Computed values

We ran HSE on AlTiPt6 (P4/mmm) and found that its unit-cell volume (Z = 1) is 118.1 Å³.

When Cl₅Cs₂IPbSn (Pmmm, #47) is calculated with GGA-PBE, the volume of the unit cell (Z = 1) is 394.5 Å³ and the volume per atom is 39.45 Å³.